Calculated properties

Q: What does PBEsol give for Y$_{2}$InCu$_{3}$O$_{6}$ (C2/m)?
A: The unit cell volume is 351.4 Å³ and the number of atoms in the cell is 24.